At the r2SCAN meta-GGA level, the (001) surface of SrMgPdSn2 (P4/nmm, #129) (terminated by Pd over 2 Sn and, on the other side, terminated by Sr over Sn) shows an average surface energy of 0.93 J/m2 and a directionally averaged mean tensile surface stress f of 0.5 N/m.
According to r2SCAN meta-GGA, the (0001) surface of HoCuPb (P63mc, #186) (terminated by Cu over Pb and, on the other side, terminated by Ho over Pb) has an average surface energy of 1.49 J/m2 and a directionally averaged mean tensile surface stress f of 0.5 N/m.
At the r2SCAN meta-GGA level, the (001) surface of NbCoRuPt (Pmmm, #47) (terminated by NbRu over CoPt and, on the other side, terminated by CoPt over NbRu) shows an average surface energy of 2.76 J/m2 and a directionally averaged mean tensile surface stress f of 2.4 N/m.
At the r2SCAN meta-GGA level, the (0001) surface of Lu2CoAl3 (P63/mmc, #194) (terminated by half a layer of Lu over Co and, on the other side, terminated by half a layer of Lu over 3 Al) shows an average surface energy of 1.90 J/m2 and a directionally averaged mean tensile surface stress f of 1.4 N/m.
According to r2SCAN+rVV10, the (100) surface of ordered Mg0.75Hg0.25Se (Pmn21, #31) (terminated by MgHgSe2 over Mg2Se2 and, on the other side, terminated by Mg2Se2 over MgHgSe2) has an average surface energy of 0.51 J/m2 and a directionally averaged mean tensile surface stress f of 0.3 N/m.
At the r2SCAN meta-GGA level, the (010) surface of CaNiSi2 (Cmcm, #63) (terminated by Ni over 2 Si and, on the other side, terminated by Ca over Si) shows an average surface energy of 1.54 J/m2 and a directionally averaged mean tensile surface stress f of 0.9 N/m.
According to r2SCAN meta-GGA, the (001) surface of Y2PdAl8 (P4/mmm, #123) (terminated by 2 Al over Pd and, on the other side, terminated by Al over Y) has an average surface energy of 1.28 J/m2 and a directionally averaged mean tensile surface stress f of 1.9 N/m.
At the r2SCAN meta-GGA level, the (010) surface of samarium nickelate (Pnma, #62) (terminated by O over Ni and, on the other side, terminated by SmO over O) shows an average surface energy of 1.87 J/m2 and a directionally averaged mean tensile surface stress f of 2.2 N/m.
According to r2SCAN meta-GGA, the (100) surface of Mg6Ga2N (Fm-3m) (ending in Mg4N over Mg2Ga2 and, on the other side, ending in Mg2Ga2 over Mg4N) has an average surface energy of 0.93 J/m2 and a directionally averaged mean tensile surface stress f of 1.2 N/m.
According to r2SCAN meta-GGA, the (100) surface of Ti2VPd (P4/mmm, #123) (terminated by VPd over 2 Ti and, on the other side, terminated by 2 Ti over VPd) has an average surface energy of 2.19 J/m2 and a directionally averaged mean tensile surface stress f of 1.9 N/m.
According to r2SCAN+rVV10, the (110) surface of Hg3Se2S (Cc, #9) (terminated by Se over Hg, Se and Hg and, on the other side, terminated by Hg over Se, Hg and S) has an average surface energy of 0.41 J/m2 and a directionally averaged mean tensile surface stress f of 0.1 N/m.
According to r2SCAN meta-GGA, the (001) surface of La3CS2 (Fddd, #70) (terminated by La2S2 over S and, on the other side, terminated by S over C) has an average surface energy of 1.03 J/m2 and a directionally averaged mean tensile surface stress f of 1.2 N/m.
At the r2SCAN meta-GGA level, the (20-1) surface of Sr3Pd2Sn4 (C2/m, #12) (terminated by Sr over Pd and, on the other side, terminated by Pd over Sr) shows an average surface energy of 0.81 J/m2 and a directionally averaged mean tensile surface stress f of 0.3 N/m.
According to r2SCAN+U, the (10-14) surface of La3Mn2Sb3O14 (R-3m) (ending in half a plane of O over 2 O and LaMn2Sb and, on the other side, ending in half a plane of O over La2Sb2O6) has an average surface energy of 1.27 J/m2, an E_CBM − E_SS (lowest unoccupied surface state) of 0.82 eV and a directionally averaged mean tensile surface stress f of 0.9 N/m.
According to r2SCAN meta-GGA, the (001) surface of Tm2Mo3Si4 (P21/c, #14) (terminated by Mo over Tm and, on the other side, terminated by Tm over 2 Si) has an average surface energy of 2.30 J/m2 and a directionally averaged mean tensile surface stress f of 2.2 N/m.
At the r2SCAN meta-GGA level, the (10-12) surface of CuScS2 (P3m1) (ending in S over Cu and, on the other side, ending in S over Sc) shows an average surface energy of 0.55 J/m2 and a directionally averaged mean tensile surface stress f of 0.3 N/m.